{"formula": "KU2O6", "sg": "P4bm", "xc": "r2SCAN+U", "theoretical least direct gap [eV]": 1.51}
{"formula": "CsBaBi", "sg": "F4̄3m", "xc": "DFT (PBE)", "theoretical least direct gap [eV]": 1.12}
{"formula": "Al6B19O30N5", "sg": "R3m", "xc": "hybrid DFT (HSE06)", "theoretical least direct gap [eV]": 8.75}
{"formula": "RbAuS₂", "sg": "P4/mbm", "xc": "hybrid DFT (HSE06)", "theoretical least direct gap [eV]": 2.58}